Simulation summary

Formula & Symmetry & Functional & Distance to the next conduction band [eV] & Hole mass [m_e] & Hole density of states mass [m_e] & Effective density of valence states at 300 K [per cm³] & Distance to the next valence band [eV] \\
\hline
K$_{2}$BaCeF$_{8}$ & No. 119 & r2SCAN & 0.00 & 11 & 12 & 1e+21 & 0.02 \\